NpYNa2O6 (#14); r2SCAN; energy above hull 42 meV/atom; cohesive energy 5.58 eV/atom; density 5.71 g/cm³; formation energy with spin-orbit coupling -2.856 eV/atom
C6H4Cl3N (#4); r2SCAN+rVV10; energy above hull 221 meV/atom; cohesive energy 4.73 eV/atom; density 1.83 g/cm³
SnRbBrCl2 (#11); r2SCAN+rVV10; energy above hull 12 meV/atom; cohesive energy 3.24 eV/atom; density 3.62 g/cm³; formation energy with spin-orbit coupling -1.559 eV/atom
BaMg2Si2O7 (C2/c); r2SCAN; energy above hull 3 meV/atom; cohesive energy 6.04 eV/atom; density 3.72 g/cm³
triplite (Mn2PO4F); r2SCAN+U; energy above hull 0.0 meV/atom; density 3.87 g/cm³
C22H16CoN14S2 (#2); r2SCAN+rVV10; energy above hull 266 meV/atom; cohesive energy 5.11 eV/atom; density 1.75 g/cm³
Fe-1212 (FeCu2YSr2O7) (#46); r2SCAN+U; energy above hull 7 meV/atom; density 5.49 g/cm³
MoNbSr2O6 (#14); r2SCAN+U; energy above hull 0.0 meV/atom; density 5.83 g/cm³